Simulation summary

mawsonite (Cu₆Fe₂SnS₈) was studied in BEEF-vdW (remark: not the ground state), where its magnetic moment equals 6.44 μB per formula unit.

Within DFT-LDA, Cr3Fe3Ge2 in P-6m2 (remark: another spin order may be lower) is found to have a net moment of 5.17 μB/formula unit.

Within HSE, monoclinic RbKSiS₃ in C2/m is found to have a total spin moment of 0.00 μB per formula unit.

tetragonal Mg₃NiTi₄N₈ in P4̄m2 was studied in r²SCAN, where its magnetic moment per formula unit equals 0.00 μB.

Within r²SCAN+rVV10, cubic HgZn₃Te₄ in P4̄3m is found to have a total magnetic moment per formula unit of 0.00 μB.

tetragonal Pt₂CuAl in P4/mmm was studied in r²SCAN, where its net moment equals 0.00 μB/formula unit.

Within r²SCAN, monoclinic K₃VMo₃O₁₃·2H₂O in C2/m is found to have a magnetic moment of 0.00 μB/formula unit.

Within SCAN, orthorhombic Fe₇Co in Cmmm is found to have a total spin moment per formula unit of 19.99 μB.

Within HISS, monoclinic Co₂Ni₃Al₂ in C2/m (remark: doubtful: the cells may be in different spin or electronic states, so their differences needn't come from the stated change; another spin order may be lower) is found to have a total spin moment of 4.21 μB per formula unit.

monoclinic Mg₂AlTaN₄ in P2/c was studied in r²SCAN, where its magnetic moment equals 0.00 μB/formula unit.

Within r²SCAN, trigonal Zn₂Sc₃In₅Sn₂O₁₈ in P3 is found to have a total spin moment per formula unit of 0.00 μB.

monoclinic TiV₃O₈ in P2/m was studied in GGA-PBEsol (remark: another spin order may be lower), where its net magnetic moment equals 3.00 μB/formula unit.

Within r²SCAN, monoclinic In₃GaS₄ in P2₁/m is found to have a net magnetic moment of 0.00 μB/formula unit.

cubic CeCu₂In in Fm3̄m was studied in r²SCAN, where its net magnetic moment equals 0.87 μB per formula unit.

Within r²SCAN, Fe5Ga3Ge2 in Cmcm is found to have a net magnetic moment of 0.00 μB/formula unit.

Within r²SCAN, orthorhombic Hg₁₂Te₇ in Amm2 is found to have a total spin moment per formula unit of 0.00 μB.